Computed values

Q: What does PBE give for Ga2Al2PSb3 [Pm]?
A: The cell volume is 224.4 Å³ and the number of atoms in the cell is 8.

Q: What does PET-OMAD-S (machine-learned potential) give for wurtzite zinc selenide?
A: The unit cell volume is 89.50 Å³ and the number of atoms in the cell is 4.

Q: What does PW91 give for Sc4Ir2InAl [Pmmm]?
A: The cell volume V (8 atoms) is 153.0 Å³ and the volume per atom is 19.13 Å³.

Q: What does rev-vdW-DF2 give for O [I4/mmm]?
A: The volume of the conventional unit cell (4 atoms) is 42.68 Å³.